DFT-r2SCAN predicts that SrAgInP2 (space group P3m1) has a density of 5.20 g/cm³, an energy above competing phases of 44 meV/atom, a cohesive energy of 3.41 eV/atom and a states at Fermi level of 0.06 per eV per atom. r²SCAN+rVV10 gives amorphous Si82Mg12Ge6 oxide (remark: a learned potential made the glass) a density of 2.403 g/cm³, a Young's modulus of 67.9 GPa, a mean coordination of the cations of 4.06, a mean bond length of 1.686 Å and a formation energy of -2.88 eV/atom. r²SCAN+rVV10 predicts that orthorhombic LiSnI<sub>3</sub> (space group Cmc2<sub>1</sub>) (remark: elastically unstable) has a density of 4.37 g/cm³. DFT-r2SCAN predicts that chalcopyrite copper gallium ditelluride has a density of 5.91 g/cm³, an energy above competing phases of -36 meV/atom and a cohesive energy of 3.16 eV/atom. When it is measured, the density is 5.99 g/cm³ (chalcopyrite) and the cohesive energy is 3.239 eV per atom (heat of atomization). DFT-r2SCAN predicts that tetragonal YPb<sub>3</sub> (space group I4/mmm) has a density of 10.17 g/cm³, a cohesive energy of 3.48 eV/atom and a states at Fermi level of 0.604 per eV per atom. DFT-r2SCAN gives CrAs2 (space group C2/m) a density of 6.75 g/cm³. r²SCAN+rVV10 predicts that monoclinic Sc<sub>2</sub>Au<sub>3</sub>P<sub>4</sub> (space group C2/m) has a density of 8.67 g/cm³, a cohesive energy of 4.42 eV/atom and a states at Fermi level of 0.446 per eV per atom. r²SCAN+U predicts that A-site-ordered perovskite YCu<sub>3</sub>Co<sub>4</sub>O<sub>12</sub> has a density of 6.59 g/cm³. DFT-r2SCAN gives orthorhombic SrNd<sub>2</sub>Os<sub>3</sub>Si<sub>9</sub> (space group Fmm2) a density of 7.34 g/cm³, an energy above competing phases of 52 meV/atom and a states at Fermi level of 0.36 per eV per atom. r²SCAN+rVV10 gives trigonal Mn<sub>4</sub>Fe<sub>3</sub>Sb<sub>3</sub> (space group P-3m1) a density of 7.11 g/cm³, an energy above competing phases of 69 meV/atom, a cohesive energy of 3.78 eV/atom and a states at Fermi level of 0.60 per eV per atom. r²SCAN+rVV10 predicts that a-Ge<sub>0.44</sub>Se<sub>0.38</sub>Te<sub>0.18</sub> (remark: a learned potential made the glass) has a density of 4.89 g/cm³. optB86b-vdW predicts that Y3C2 (space group P-3m1) has a density of 4.71 g/cm³, an energy above competing phases of 10 meV/atom and a states at Fermi level of 0.45 per eV per atom.